Computed values

* As2S3 (space group Pnma): rev-vdW-DF2 conventional cell volume 428.6 Å³, number of formula units Z 4
* MgLaAg2 (space group R-3m): r2SCAN+SOC unit-cell volume (hexagonal axes, 12 atoms) 288.4 Å³
* orthorhombic Ge4SSe3 (space group Pmm2, orthorhombic): rev-vdW-DF2 unit cell volume (8 atoms) 178.4 Å³
* pyrophanite (manganese titanate) (space group R-3, rhombohedral): r2SCAN+U volume of the unit cell (hexagonal axes, 30 atoms) 327.3 Å³, volume per atom 10.91 Å³